Computed values

At the DFT (PBEsol) level, BaCaTi2O6 [P4/mmm] shows a conventional cell volume of 119.4 Å³ and a number of formula units Z of 1.